DFT results

Compound & Symmetry & Functional & Result \\
\hline
monoclinic CaF₈In₂ & C2/m, #12 & r2SCAN & Ca RMS displacement per axis at 0 K 0.050 angstrom; In RMS displacement per axis at 0 K 0.036 angstrom; F RMS displacement per axis at 0 K 0.068 angstrom \\
rock-salt lanthanum monosulfide & - & r2SCAN+rVV10 & La RMS displacement per axis at 0 K 0.036 angstrom; S RMS displacement per axis at 0 K 0.049 angstrom \\
rhombohedral O₆RuSr₃ & R-3, #148 & r2SCAN & Sr RMS displacement per axis at 0 K 0.040 angstrom; Ru RMS displacement per axis at 0 K 0.032 angstrom; O RMS displacement per axis at 0 K 0.059 angstrom \\
trigonal As₂Rb₂S₆Zr & P-3, #147 & r2SCAN+rVV10 & Rb RMS displacement per axis at 0 K 0.057 angstrom; Zr RMS displacement per axis at 0 K 0.042 angstrom; As RMS displacement per axis at 0 K 0.047 angstrom; S RMS displacement per axis at 0 K 0.060 angstrom \\
monoclinic AsO₅ScSr & C2/c, #15 & r2SCAN & Sr RMS displacement per axis at 0 K 0.044 angstrom; Sc RMS displacement per axis at 0 K 0.043 angstrom; As RMS displacement per axis at 0 K 0.035 angstrom; O RMS displacement per axis at 0 K 0.060 angstrom \\
RbCoF3 & Pm-3m & r2SCAN+U & Rb RMS displacement per axis at 0 K 0.045 angstrom; Co RMS displacement per axis at 0 K 0.040 angstrom; F RMS displacement per axis at 0 K 0.064 angstrom \\
monoclinic CaMoO₃ & P2₁/c, #14 & r2SCAN+U & Ca RMS displacement per axis at 0 K 0.048 angstrom; Mo RMS displacement per axis at 0 K 0.030 angstrom; O RMS displacement per axis at 0 K 0.057 angstrom \\
triclinic strontium pyrovanadate (Sr₂V₂O₇) & P-1, #2 & r2SCAN & Sr RMS displacement per axis at 0 K 0.042 angstrom; V RMS displacement per axis at 0 K 0.040 angstrom; O RMS displacement per axis at 0 K 0.063 angstrom \\
triclinic ordered GeSe₀.₈₇₅S₀.₁₂₅ & P-1, #2 & r2SCAN+rVV10 & Ge RMS displacement per axis at 0 K 0.049 angstrom; Se RMS displacement per axis at 0 K 0.046 angstrom; S RMS displacement per axis at 0 K 0.056 angstrom \\
monoclinic FeS₅U₂ & C2/c, #15 & r2SCAN & Fe RMS displacement per axis at 0 K 0.050 angstrom; U RMS displacement per axis at 0 K 0.031 angstrom; S RMS displacement per axis at 0 K 0.051 angstrom \\
orthorhombic barium metaniobate & C222₁, #20 & r2SCAN & Ba RMS displacement per axis at 0 K 0.040 angstrom; Nb RMS displacement per axis at 0 K 0.034 angstrom; O RMS displacement per axis at 0 K 0.058 angstrom \\
monoclinic phospham (PN₂H) & P2/c, #13 & r2SCAN & P RMS displacement per axis at 0 K 0.039 angstrom; N RMS displacement per axis at 0 K 0.055 angstrom; H RMS displacement per axis at 0 K 0.150 angstrom \\
monoclinic Ba₂CaCuF₁₄Mn₂ & C2/c, #15 & r2SCAN+U & Ba RMS displacement per axis at 0 K 0.039 angstrom; Ca RMS displacement per axis at 0 K 0.048 angstrom; Cu RMS displacement per axis at 0 K 0.043 angstrom; Mn RMS displacement per axis at 0 K 0.041 angstrom; F RMS displacement per axis at 0 K 0.066 angstrom \\
β-molybdenum disilicide & - & r2SCAN & Mo RMS displacement per axis at 0 K 0.029 angstrom; Si RMS displacement per axis at 0 K 0.045 angstrom \\
orthorhombic Ge₄Sc₅ & Pnma, #62 & r2SCAN & Sc RMS displacement per axis at 0 K 0.047 angstrom; Ge RMS displacement per axis at 0 K 0.042 angstrom \\
hexagonal CoOSeSr & P6₃mc, #186 & r2SCAN & Sr RMS displacement per axis at 0 K 0.042 angstrom; Co RMS displacement per axis at 0 K 0.046 angstrom; O RMS displacement per axis at 0 K 0.060 angstrom; Se RMS displacement per axis at 0 K 0.042 angstrom \\